DFT results

According to DFT (PBEsol), tetragonal MoPd2Zn (I4/mmm) has a cell volume V of 114.4 Å³, a number of atoms in the cell of 8 and a volume per atom of 14.30 Å³.